First-principles data

Compound, Symmetry, Functional, Result
AlB2-type niobium diboride, No. 191, HSE06 hybrid DFT, volume of the unit cell (3 atoms) 27.33 Å³
HfTiV2Si4, No. 47, MACE-MPA-0 (machine-learned potential), volume of the unit cell (8 atoms) 114.7 Å³
K2AgYb3S6, C2/m, HSE12, unit-cell volume (Z = 2) 583.7 Å³; volume per atom 24.32 Å³
BeZn3Te2S2, No. 35, HSE06 hybrid DFT, cell volume V 361.2 Å³; number of atoms in the cell 16
Y6Pt2Zn, Immm, r2SCAN meta-GGA, conventional cell volume (36 atoms) 937.1 Å³
TaP, P63/mmc, PET-MAD-S 1.6 (machine-learned potential), unit cell volume (Z = 2) 62.43 Å³; volume per atom 15.61 Å³
Cu5CoSn2, No. 25, MACE-MPA-0 (machine-learned potential), unit cell volume (8 atoms) 112.5 Å³
CoNi2Ge, P4/mmm, SevenNet-l3i5 (machine-learned potential), unit cell volume (Z = 1) 45.22 Å³
Ti2ReNi2Ga, No. 164, DFT (PBEsol), unit cell volume 79.26 Å³; number of atoms in the cell 6
LaYIr4Si4, No. 123, r2SCAN meta-GGA, unit cell volume 170.2 Å³; number of atoms in the cell 10
Hg7SeTe6, No. 160, r2SCAN meta-GGA, "volume of the conventional unit cell (hexagonal axes, 42 atoms) 1455 Å³"
LaCu2NiFe4O12, No. 71, r2SCAN+U, cell volume 410.0 Å³; number of atoms in the cell 40; volume per atom 10.25 Å³
ZrIn2, No. 141, r2SCAN+rVV10, cell volume (Z = 8) 524.4 Å³
ordered Ga0.5Al0.5N, No. 33, DFT (PBEsol), conventional cell volume (16 atoms) 174.8 Å³
C32H20B2F20P2, No. 2, r2SCAN+rVV10, unit cell volume (Z = 1) 777.5 Å³
ordered Mg0.5Zn0.5Pd, No. 221, r2SCAN meta-GGA, volume of the unit cell (16 atoms) 235.7 Å³; volume per atom 14.73 Å³